First-principles data

compound & symmetry & method & plasma frequency [eV] & rms Fermi velocity [×10⁵ m/s] & resistivity times mean free path [×10⁻¹⁶ Ω m²] & lowest plasma frequency [eV] & highest plasma frequency [eV] & resistivity times mean free path along best axis [×10⁻¹⁶ Ω m²] \\
\hline
Sc-Au-Zn compound ScAu$_7$Zn$_5$ & Imm2 & r2SCAN & 4.79 & 6.30 & 14.8 & 4.47 & 5.07 & 13.6 \\
Sc4Ru3Ag & R-3m & r2SCAN & 4.54 & 5.73 & 14.6 & 4.52 & 4.56 & 14.5 \\
Y-Pd-Au compound YPd$_{14}$Au & P4/mmm & r2SCAN & 4.20 & 2.90 & 9.83 & 3.75 & 4.40 & 9.09 \\
Ba2In2As2P & C2/m & r2SCAN+rVV10 & 2.05 & 3.82 & 48.4 & 1.30 & 2.65 & 31.8 \\
barium yttrium telluride (Ba$_3$Y$_4$Te$_8$) & C2/m & r2SCAN+rVV10 & 2.79 & 6.07 & 38.7 & 2.64 & 2.94 & 34.5 \\
rubidium yttrium zirconium sulfide (Rb$_3$Y$_2$ZrS$_6$) & C2/m & r2SCAN+rVV10 & 1.97 & 3.10 & 41.8 & 1.26 & 2.25 & 32.6 \\
thallium manganese plutonium selenide (Tl$_3$Mn$_2$PuSe$_6$) & C2/m & r2SCAN+rVV10 & 1.16 & 2.08 & 82.8 & 0.99 & 1.30 & 71.0 \\
Ba-Y-Zn compound Ba$_4$YZn$_5$ & P4/mmm & r2SCAN & 3.95 & 5.09 & 16.7 & 2.80 & 4.42 & 13.3 \\
tantalum indium carbide (Ta$_3$InC) & Cmcm & r2SCAN & 3.27 & 4.01 & 21.3 & 3.13 & 3.46 & 20.0 \\
rubidium plutonium zirconium sulfide (Rb$_4$Pu$_3$ZrS$_8$) & R$\bar{3}$m & r2SCAN+rVV10 & 0.76 & 1.02 & 115 & 0.50 & 0.86 & 89.1 \\
lanthanum protactinium platinum germanide (LaPaPt$_2$Ge$_2$) & P$\bar{3}$m1 & r2SCAN & 1.50 & 2.48 & 55.8 & 0.93 & 1.71 & 44.1 \\
Sc$_6$PSe$_3$S$_2$ & C2/m & r2SCAN & 3.31 & 4.22 & 20.5 & 2.41 & 3.76 & 16.5 \\
VCoRhGe & I-4m2 & r2SCAN & 2.95 & 3.52 & 21.7 & 2.68 & 3.08 & 20.0 \\
scandium iridium boride (Sc$_3$IrB$_7$) & Cmcm & r2SCAN & 2.48 & 3.28 & 27.4 & 2.11 & 2.89 & 20.7 \\
iron silicide (Fe$_5$Si$_3$) & I4/mcm & r2SCAN & 1.58 & 1.74 & 39.1 & 1.38 & 1.91 & 27.3 \\
SrGaBi2 & P4/nmm & r2SCAN+rVV10 & 5.44 & 11.0 & 19.5 & 0.57 & 6.65 & 13.0 \\